Simulation summary

Crystal	Symmetry	Theory	Result
CsCeCdS3	No. 63	r2SCAN+rVV10	principal component of the electric field gradient at the cesium site 4.24 ×10²¹ V/m²; Cs quadrupolar asymmetry parameter ηQ 0.28; absolute value of the nuclear quadrupole coupling constant of cesium 0.352 MHz; highest zero-field quadrupole resonance frequency of the Cs nuclei 0.075 MHz; principal component of the electric field gradient at the cadmium site -9.03 ×10²¹ V/m²; Cd quadrupolar asymmetry parameter ηQ 0.16
Be2SnSiAs4	No. 82	r²SCAN	principal component of the electric field gradient at the tin site -0.54 ×10²¹ V/m²; Sn quadrupolar asymmetry parameter ηQ 0.00; principal component of the electric field gradient at the silicon site 0.45 ×10²¹ V/m²; Si quadrupolar asymmetry parameter ηQ 0.00; principal component of the electric field gradient at the arsenic site -18.3 ×10²¹ V/m²; As quadrupolar asymmetry parameter ηQ 0.60
NbW2MoS8	No. 25	r2SCAN+rVV10	principal component of the electric field gradient at the niobium site -6.03 ×10²¹ V/m²; Nb quadrupolar asymmetry parameter ηQ 0.03; absolute value of the nuclear quadrupole coupling constant of niobium 46.7 MHz; highest zero-field quadrupole resonance frequency of the Nb nuclei 7.78 MHz; principal component of the electric field gradient at the molybdenum site -7.45 ×10²¹ V/m²; Mo quadrupolar asymmetry parameter ηQ 0.09
SnGeF6	No. 12	r²SCAN	principal component of the electric field gradient at the tin site 7.01 ×10²¹ V/m²; Sn quadrupolar asymmetry parameter ηQ 0.12; principal component of the electric field gradient at the germanium site -2.08 ×10²¹ V/m²; Ge quadrupolar asymmetry parameter ηQ 0.32; absolute value of the nuclear quadrupole coupling constant of germanium 9.85 MHz; highest zero-field quadrupole resonance frequency of the Ge nuclei 1.63 MHz
Ca2RhGa3	No. 166	r²SCAN	principal component of the electric field gradient at the calcium site 0.78 ×10²¹ V/m²; Ca quadrupolar asymmetry parameter ηQ 0.00; absolute value of the nuclear quadrupole coupling constant of calcium 0.771 MHz; highest zero-field quadrupole resonance frequency of the Ca nuclei 0.165 MHz; principal component of the electric field gradient at the rhodium site 0.77 ×10²¹ V/m²; Rh quadrupolar asymmetry parameter ηQ 0.00
Zr2Ir2Ge	No. 15	r²SCAN	principal component of the electric field gradient at the zirconium site 5.94 ×10²¹ V/m²; Zr quadrupolar asymmetry parameter ηQ 0.98; absolute value of the nuclear quadrupole coupling constant of zirconium 25.3 MHz; highest zero-field quadrupole resonance frequency of the Zr nuclei 6.72 MHz; principal component of the electric field gradient at the germanium site 5.27 ×10²¹ V/m²; Ge quadrupolar asymmetry parameter ηQ 0.22
K2PbCuCl6	P21/c	r2SCAN+U+rVV10	principal component of the electric field gradient at the copper site 18.3 ×10²¹ V/m²; Cu quadrupolar asymmetry parameter ηQ 0.42; absolute value of the nuclear quadrupole coupling constant of copper 97.4 MHz; highest zero-field quadrupole resonance frequency of the Cu nuclei 50.1 MHz
YCo6Zn6	No. 71	r²SCAN	principal component of the electric field gradient at the yttrium site -3.04 ×10²¹ V/m²; Y quadrupolar asymmetry parameter ηQ 0.86
KNaGa2I4	P2/m	r2SCAN+rVV10	principal component of the electric field gradient at the potassium site -0.23 ×10²¹ V/m²; K quadrupolar asymmetry parameter ηQ 0.82; absolute value of the nuclear quadrupole coupling constant of potassium 0.334 MHz; highest zero-field quadrupole resonance frequency of the K nuclei 0.185 MHz; principal component of the electric field gradient at the sodium site 0.076 ×10²¹ V/m²; Na quadrupolar asymmetry parameter ηQ 0.98
Pd3PtB	No. 71	r²SCAN	principal component of the electric field gradient at the boron site 0.15 ×10²¹ V/m²; absolute value of the nuclear quadrupole coupling constant of boron 0.144 MHz; highest zero-field quadrupole resonance frequency of the B nuclei 0.073 MHz
Li3Cr2PaSe6	C2/m	r²SCAN	principal component of the electric field gradient at the chromium site -0.27 ×10²¹ V/m²; Cr quadrupolar asymmetry parameter ηQ 0.42; absolute value of the nuclear quadrupole coupling constant of chromium 0.993 MHz; highest zero-field quadrupole resonance frequency of the Cr nuclei 0.511 MHz
MoTeSe	P-3m1	r2SCAN+rVV10	principal component of the electric field gradient at the selenium site -9.99 ×10²¹ V/m²; Se quadrupolar asymmetry parameter ηQ 0.00
Ba3Mg4Sn4	No. 71	r²SCAN	principal component of the electric field gradient at the magnesium site 0.47 ×10²¹ V/m²; Mg quadrupolar asymmetry parameter ηQ 0.86; absolute value of the nuclear quadrupole coupling constant of magnesium 2.24 MHz; highest zero-field quadrupole resonance frequency of the Mg nuclei 0.606 MHz
CsY(SeO3)Cl2	No. 14	r2SCAN+rVV10	principal component of the electric field gradient at the selenium site -35.5 ×10²¹ V/m²; Se quadrupolar asymmetry parameter ηQ 0.15
BaLa5Se8	No. 82	r2SCAN+rVV10	principal component of the electric field gradient at the barium site 3.23 ×10²¹ V/m²; Ba quadrupolar asymmetry parameter ηQ 0.00; absolute value of the nuclear quadrupole coupling constant of barium 18.5 MHz; highest zero-field quadrupole resonance frequency of the Ba nuclei 9.23 MHz
Ca3Ce2HfN6	No. 12	r²SCAN	principal component of the electric field gradient at the cerium site 16.3 ×10²¹ V/m²; Ce quadrupolar asymmetry parameter ηQ 0.05; principal component of the electric field gradient at the hafnium site 5.33 ×10²¹ V/m²; Hf quadrupolar asymmetry parameter ηQ 0.19; absolute value of the nuclear quadrupole coupling constant of hafnium 434 MHz; highest zero-field quadrupole resonance frequency of the Hf nuclei 92.7 MHz